- K3NaNp2Se6 in C2/m, no. 12: r²SCAN+rVV10 maximum spin moment within an atomic sphere 3.05 μ_B
- BaAg10Ga2 in Fmmm: r²SCAN imaginary part of the dielectric constant due to interband transitions at 3 eV 4.9, imaginary part of the dielectric constant due to interband transitions at 5 eV 4.6
- Ta2Ru5P in Pbam, no. 55: r²SCAN DOS at EF with SOC 0.33 per eV per atom, atomisation energy per atom including spin-orbit effects 6.60 eV atom⁻¹
- Cmc21 BaZnF4(010) on P4/mmm K2PdCl4(201): r²SCAN+rVV10 interface separation energy 0.294 J m⁻², shortest nearest-neighbor distance across the interface 2.61 Å, potential step due to the interface dipole -0.0726 eV
- Pt2Ga2Te5 in Pm: r²SCAN+rVV10 calculated bandgap energy 0.0 eV
- Ba2LaAlTe5 in Cmc21, (100) surface, ending in Ba2LaAlTe5 over Ba2LaAlTe5: r²SCAN+rVV10 surface energy per unit area 0.7 J m⁻²
- BaS2O7 in P-1, no. 2: r²SCAN volume 19 Å3/atom
- Ni4PdAlP in P4/mmm, no. 123: r²SCAN P 3p electron count per atom (filled states) 3.8, centroid of the occupied P 3p PDOS (EF = 0) -5.80 eV
- beta-Si3N4 in P6_3/m, no. 176, B(N), crystallographic site 2c: x/a = 1/3, y/b = 2/3, z/c = 0.25: HSE06 ε(+2/+1) − Ev 0.23 eV, Ec − ε(+2/+1) 5.54 eV, ε(+1/0) − Ev 0.82 eV, Ec − ε(+1/0) 4.95 eV, ε(0/-1) − Ev 3.73 eV, Ec − ε(0/-1) 2.04 eV
- Fm-3m Li2Se(111) on R-3m RbSmO2(0001): r²SCAN+rVV10 interface separation energy 0.160 J m⁻², shortest nearest-neighbor distance across the interface 3.08 Å, potential step due to the interface dipole 0.460 eV
- Ir3Ga in Imm2: r²SCAN imaginary part of the dielectric constant due to interband transitions at 0.5 eV 47, imaginary part of the dielectric constant due to interband transitions at 0.75 eV 50, imaginary part of the dielectric constant due to interband transitions at 1 eV 40, imaginary part of the dielectric constant due to interband transitions at 1.25 eV 37, imaginary part of the dielectric constant due to interband transitions at 1.5 eV 44, imaginary part of the dielectric constant due to interband transitions at 2 eV 32
- NbW3S6Se2 in P3m1, no. 156, V(Nb)^0, vs. pure elements, 48 atoms/cell: optB88-vdW (remark: doubtful: it includes the strain energy of another functional's geometry) E_form 5.3 eV
- Ga2Te5 in C2/m, no. 12, free-standing 2D crystal, layer count 1: rVV10 cleavage energy 0.4 J m⁻²
- Al4Si in I4/m, no. 87: the RPA on formation and cohesion (on r²SCAN's orbitals) random-phase-approximation (RPA) formation energy 0.12 eV atom⁻¹, atomisation energy per atom within the random phase approximation (RPA) 3.35 eV atom⁻¹
- Cu2SiP2 in I-42d, no. 122: r²SCAN stiffness matrix element C11 206 GPa, stiffness matrix element C12 51.8 GPa, stiffness matrix element C13 80.3 GPa, stiffness matrix element C33 168 GPa, stiffness matrix element C44 49.4 GPa, stiffness matrix element C66 37.4 GPa
- Y2PtGa3 in Cm, no. 8: r²SCAN stiffness matrix element C46 9.8 GPa
- C15H10Cl2O in P-1, no. 2, V(Cl), Wyckoff site 2i, x = 0.07, y = 0.94, z = 0.11: DD-RSH-CAM ε(+1/0) − Ev 0.06 eV, Ec − ε(+1/0) 4.14 eV
- Ca3Ag2Si4O14 in C2/c: r²SCAN me* (3° from [001]) 4.9 m_0, electron mass in a direction 3° away from the perpendicular to the b–c plane 24 m_0
- PbTiO3 in C2/c, no. 15, F(O), 8f site at (0.14, 0.22, 0.85), most favorable growth conditions for the defect: r²SCAN with HSE06 band edges (remark: further charges may be stable) formation energy E_f of the defect with charge +1 for a Fermi level at the top of the valence band -2.14 eV, formation energy E_f of the defect with charge 0 for a Fermi level at the top of the valence band 0.98 eV, formation energy E_f of the defect with charge -1 for a Fermi level at the top of the valence band 5.00 eV
- PdPtCu in I4mm: r²SCAN shear modulus of elasticity 59.4 GPa, elastic modulus 162 GPa, Poisson ratio (ν) 0.37, ρ 14.5 g cm⁻³, B 204 GPa, universal anisotropic index 1.4
- In2Sn2Se5 in C2/m, no. 12: r²SCAN+rVV10 stiffness matrix element C44 1.2 GPa, stiffness matrix element C55 11.1 GPa, stiffness matrix element C66 12.7 GPa, stiffness matrix element C15 -11.5 GPa, stiffness matrix element C25 -9.0 GPa, stiffness matrix element C35 -16.8 GPa
- TiSn3S6Te2 in P3m1, no. 156, -4.5% strain applied along the [11-20] axis: r²SCAN+D3(BJ) volume 24 Å3/atom
- NaSmP2S6 in P2_1/c, no. 14, geometry: r2SCAN: G₀W₀@r²SCAN (remark: 4f levels left out) calculated bandgap energy 4.5 eV
- Ag5BiTe6 in C2/m, no. 12: r²SCAN+rVV10 DOS at EF with SOC 0.54 per eV per atom
- Mg4Pt2InAl in P-6m2: r²SCAN bulk modulus B0 94 GPa
- IrPdCuGa in F-43m: rev-vdW-DF2 lowest optical phonon frequency at Γ (imaginary shown as negative) 138.8 cm⁻¹
- Zr2NiRu in P4/mmm, no. 123: r²SCAN bulk resistivity times mean free path along the axis where the product is largest 20.7 ×10⁻¹⁶ Ω m²
- MoCo4Pt in F-43m, no. 216, vanadium on the Mo site, 1/4 substitution: PBEsol+DMFT largest local d moment surviving at long times in the paramagnet 0.530 μ_B, largest instantaneous d-shell magnetic moment 1.942 μ_B
- Y8Ge5Bi in I-4, no. 82: r²SCAN volume 26 Å3/atom
- C17H15BF2N2O2 in P-1, no. 2: r²SCAN+rVV10 convex hull distance ΔE_hull 236 meV/atom, crystal binding energy relative to isolated atoms 5.18 eV atom⁻¹, ρ 1.50 g cm⁻³
- TaNb2Te4Se2 in P3m1, no. 156: r²SCAN+rVV10 shortest Ta–Se bond length 2.64 Å, shortest Nb–Te bond length 2.79 Å
- (3 1 -1) TaMo5N9 surface in Cm, no. 8: r²SCAN surface energy per unit area 2.2 J m⁻²